C12H16NiS8 (#1) by r²SCAN+rVV10 → average Bader charge of Ni 0.56 e, average Bader charge of C -0.15 e, average Bader charge of H 0.04 e, average Bader charge of S 0.07 e